Task: estimate the r2SCAN result for Zn4HgSe3Te2 (R3m, rhombohedral).
Answer: conventional cell volume (hexagonal axes) 786.5 Å³ and number of formula units Z 3

Q: What does r2SCAN give for Mg3ZnN (Pm-3m)?
A: The unit cell volume (Z = 1) is 76.65 Å³.

Q: What does r2SCAN give for PtIrLuSi2 (P4/nmm, tetragonal)?
A: The unit cell volume (Z = 2) is 164.1 Å³.

Q: What does MACE-MPA-0 (machine-learned potential) give for gittinsite (ZrCaSi2O7)?
A: The cell volume V is 283.5 Å³ and the number of formula units Z is 2.

Task: estimate the HSE06 result for L12 Ir3Hf.
Answer: unit cell volume (4 atoms) 60.74 Å³ and volume per atom 15.18 Å³

Q: What does PBEsol give for wurtzite indium(III) antimonide?
A: The volume of the unit cell is 138.0 Å³ and the number of atoms in the cell is 4.

Task: estimate the PET-OMAD-S (machine-learned potential) result for antifluorite beryllium carbide.
Answer: volume of the unit cell (12 atoms) 80.33 Å³

Task: estimate the rev-vdW-DF2 result for Te (tellurium) (Cmmm, orthorhombic).
Answer: unit cell volume (2 atoms) 64.55 Å³